Calculated properties

With PET-OMat-S (machine-learned potential), we obtain for Hg3 Mn1 S2 Te2 (space group R-3m) a conventional cell volume (hexagonal axes, 24 atoms) of 575.8 Å³.
With r²SCAN, we obtain for Fe1 Ga1 Mg1 O4 (space group Imma) a conventional cell volume (Z = 4) of 296.2 Å³.
Calculations on F5 In1 Mg1 (space group C2/c) with r²SCAN yield a conventional cell volume of 366.0 Å³ and a number of formula units Z of 4.
Calculations on RuPtNi4Si6 (space group Pmm2) with optB88-vdW yield a conventional cell volume of 152.4 Å³, a number of formula units Z of 1 and a volume per atom of 12.70 Å³.
Calculations on As1 F6 Sb1 (space group R3m) with r2SCAN+D4 yield a conventional cell volume (hexagonal axes) of 403.2 Å³ and a number of formula units Z of 3.
With r²SCAN, we obtain for Er3 Ga8 Ir3 (space group Immm) a conventional cell volume of 493.4 Å³, a number of formula units Z of 2 and a volume per atom of 17.62 Å³.
Calculations on As2 Cs1 Ir1 Pt1 (space group I-4m2) with r²SCAN yield a conventional cell volume (Z = 2) of 241.0 Å³ and a volume per atom of 24.10 Å³.
Calculations on Al2 In1 N4 Y1 (space group I-4m2) with MACE-MPA-0 (machine-learned potential) yield a conventional cell volume of 184.5 Å³, a number of formula units Z of 2 and a volume per atom of 11.53 Å³.
With GGA-PBEsol, we obtain for ordered ZnZr₀.₅Ti₀.₅ (space group P4mm) a conventional cell volume (4 atoms) of 66.25 Å³.
With r²SCAN, we obtain for Ag1 Nb3 O9 Zn1 (space group Cc) a conventional cell volume of 692.2 Å³, a number of formula units Z of 4 and a volume per atom of 12.36 Å³.
With r²SCAN, we obtain for BaSr2Mn2O6(SeO3) (space group P21) a conventional cell volume (30 atoms) of 425.4 Å³ and a volume per atom of 14.18 Å³.
With DFT-LDA, we obtain for Cu4 Sn2 Ti3 (space group P-62m) a conventional cell volume (Z = 1) of 136.5 Å³ and a volume per atom of 15.16 Å³.
With GGA-PBE, we obtain for Na1 Rb1 Se1 (space group Cmcm) a conventional cell volume of 425.2 Å³, a number of atoms in the cell of 12 and a volume per atom of 35.43 Å³.
With PET-OMAD-S (machine-learned potential), we obtain for Au1 Cd1 Ge8 (space group Cmmm) a conventional cell volume (Z = 2) of 408.4 Å³.
With GGA-PBEsol, we obtain for Lu2Ge2O7 (space group C2/m) a conventional cell volume of 298.5 Å³, a number of formula units Z of 2 and a volume per atom of 13.57 Å³.
With GFN1-xTB (tight binding), we obtain for Al4 As1 P2 Sb1 (space group P3m1) a conventional cell volume of 177.5 Å³ and a number of atoms in the cell of 8.
With r²SCAN, we obtain for ordered CdS₀.₅Te₀.₅ (space group Cm) a conventional cell volume (8 atoms) of 198.8 Å³.
With PBE+D3(BJ), we obtain for In1 S3 Tl1 (space group R3m) a conventional cell volume (hexagonal axes, Z = 3) of 335.2 Å³.
With r²SCAN, we obtain for Al1 O4 Os1 (space group P2₁/c) a conventional cell volume of 118.6 Å³ and a number of formula units Z of 2.
With r2SCAN+D3(BJ), we obtain for Nb5Sn (space group Cmmm) a conventional cell volume of 218.5 Å³ and a number of atoms in the cell of 12.
Calculations on F48 Ga7 Pd1 Rh8 (space group R-3) with r²SCAN yield a conventional cell volume (hexagonal axes) of 2241 Å³ and a number of atoms in the cell of 192.
Calculations on Au1 Hf2 (space group I4/mmm) with PET-MAD-S 1.6 (machine-learned potential) yield a conventional cell volume of 121.5 Å³ and a number of atoms in the cell of 6.
With r²SCAN, we obtain for O16 Rb4 Si3 Ti4 (space group P-43m) a conventional cell volume of 447.1 Å³ and a number of atoms in the cell of 27.
Calculations on C1 Ge1 Si2 (space group P6₃mc) with GGA-PBE yield a conventional cell volume (8 atoms) of 124.8 Å³.
Calculations on Al2 In1 N5 Sc2 (space group C2/m) with SCAN+rVV10 yield a conventional cell volume (20 atoms) of 208.0 Å³ and a volume per atom of 10.40 Å³.
Calculations on Al1 As2 Ga1 (space group Pca2₁) with r2SCAN+rVV10 yield a conventional cell volume of 723.8 Å³ and a number of formula units Z of 8.
Calculations on HgCN2 (space group R-3m) with r²SCAN yield a conventional cell volume (hexagonal axes, 12 atoms) of 170.5 Å³.
Calculations on CsCl-type ScAg with GGA-PBEsol yield a conventional cell volume of 38.64 Å³ and a number of atoms in the cell of 2.
With GGA-PBEsol, we obtain for Hg1 Li2 Pb1 Te4 (space group I-42m) a conventional cell volume (Z = 2) of 521.2 Å³ and a volume per atom of 32.57 Å³.
Calculations on Ca6Si2NH (space group P21/c) with r²SCAN yield a conventional cell volume (20 atoms) of 442.2 Å³.
With MACE-MPA-0 (machine-learned potential), we obtain for Au2 Si2 Y1 (space group I4/mmm) a conventional cell volume of 188.0 Å³ and a number of atoms in the cell of 10.
With PBE+D3(BJ), we obtain for ZrTiI8 (space group P2) a conventional cell volume (10 atoms) of 381.2 Å³ and a volume per atom of 38.12 Å³.